Simulation summary

DFT (r2SCAN) gives Ba9Pt2Au4 in P-3c1 a volume of the conventional unit cell of 1272 Å³ and a number of formula units Z of 2.

DFT (r2SCAN) predicts that orthorhombic Mn3Fe13 in Amm2 has a cell volume V of 386.6 Å³, a number of atoms in the cell of 32 and a volume per atom of 12.08 Å³.

PET-OMAD-S (machine-learned potential) gives rhombohedral IrCo3Si4 in R3 a unit cell volume (hexagonal axes, Z = 3) of 270.8 Å³ and a volume per atom of 11.28 Å³.

DFT (LDA) gives orthorhombic SrCuO2 a cell volume V of 217.9 Å³ and a number of formula units Z of 4.

DFT (LDA) predicts that tetragonal ordered In0.8Al0.2P0.2Sb0.8 in P4mm has a volume of the unit cell (10 atoms) of 259.3 Å³.

SevenNet-l3i5 (machine-learned potential) predicts that tetragonal Mg2InPO2 in I4/mmm has a volume of the unit cell (Z = 2) of 178.8 Å³.

DFT (r2SCAN) predicts that hexagonal Ti2Co3Ni3 in P6_3/mmc has a conventional cell volume of 183.7 Å³ and a number of formula units Z of 2.

DFT (r2SCAN) predicts that Ca2Cu2O5 in C2/c has a volume of the conventional unit cell of 472.3 Å³ and a number of formula units Z of 4.

DFT (r2SCAN) gives Hf2ZrC3 in I4/mmm a volume of the unit cell of 152.2 Å³, a number of formula units Z of 2 and a volume per atom of 12.69 Å³.

SCAN+rVV10 gives cubic CsAlH4 in F-43m a unit cell volume (24 atoms) of 484.1 Å³.

DFT (r2SCAN) gives orthorhombic CrMnB3 in Cmcm a unit-cell volume (Z = 4) of 160.2 Å³.

DFT-PBEsol predicts that monoclinic Ag2HgSnS3Se in Pc has a conventional cell volume of 400.6 Å³, a number of atoms in the cell of 16 and a volume per atom of 25.04 Å³.

r2SCAN+rVV10 predicts that rhombohedral InSnTe in R-3m has a conventional cell volume (hexagonal axes) of 645.1 Å³ and a number of formula units Z of 6.

DFT (r2SCAN) gives tetragonal Mn5In2Al in I4/mmm (remark: doubtful: it relaxed to a cell whose proportions differ from the given one's by over 8%) a unit-cell volume (Z = 2) of 264.9 Å³.

r2SCAN+rVV10 gives monoclinic Zr2Te3I in P2/m a unit-cell volume (Z = 2) of 375.5 Å³.

vdW-DF-C09 gives B1 SiC a unit cell volume (8 atoms) of 67.53 Å³.

revTPSS predicts that tetragonal NaSnSb in P4/nmm has a unit cell volume of 195.6 Å³, a number of atoms in the cell of 6 and a volume per atom of 32.60 Å³.

r2SCAN+U+rVV10 gives monoclinic FeWCl5 in C2/c a conventional cell volume of 1302 Å³, a number of atoms in the cell of 56 and a volume per atom of 23.25 Å³.

DFT (r2SCAN) predicts that HfTiS4 in Imma has a cell volume V of 512.5 Å³ and a number of formula units Z of 4.

vdW-DF gives CdI2-type SnSe2 a unit cell volume of 91.02 Å³ and a number of atoms in the cell of 3.

DFT (r2SCAN) gives double perovskite Sr2AlNbO6 a volume of the conventional unit cell (40 atoms) of 472.6 Å³ and a volume per atom of 11.82 Å³.

DFT (r2SCAN) gives triclinic Li2Si6O13 in P-1 a volume of the conventional unit cell (Z = 2) of 535.5 Å³.

PBE+D3 predicts that HgTe in F-43m has a unit-cell volume (Z = 4) of 286.0 Å³ and a volume per atom of 35.75 Å³.

r2SCAN+rVV10 gives monoclinic K2TlUS4 in P2/m a unit cell volume of 223.7 Å³ and a number of atoms in the cell of 8.

DFT-PBEsol gives Ti6W5Al in Immm a unit cell volume (24 atoms) of 374.1 Å³.

SevenNet-0+D3(BJ) (machine-learned potential) predicts that orthorhombic ordered Al0.75In0.25OCl in Fmm2 has a unit cell volume of 787.1 Å³, a number of atoms in the cell of 48 and a volume per atom of 16.40 Å³.

MACE-MPA-0 (machine-learned potential) gives tetragonal MgHfN2 in I4_1/amd a unit-cell volume of 177.8 Å³, a number of formula units Z of 4 and a volume per atom of 11.11 Å³.

DFT-PBEsol predicts that tetragonal MgVCo2 in P4/mmm has a volume of the conventional unit cell of 50.11 Å³ and a number of atoms in the cell of 4.

DFT (r2SCAN) gives CsAlS2 in R-3m a unit cell volume (hexagonal axes, 12 atoms) of 278.2 Å³ and a volume per atom of 23.18 Å³.

r2SCAN+D3(BJ) gives monoclinic C6H7NS3 in P2_1/m a cell volume (34 atoms) of 402.5 Å³ and a volume per atom of 11.84 Å³.

r2SCAN+rVV10 gives hexagonal NaLi2SF in P6_3/mmc a unit cell volume (10 atoms) of 150.9 Å³.

optB88-vdW gives AlNbO4 in P-4m2 a volume of the conventional unit cell (Z = 1) of 59.90 Å³.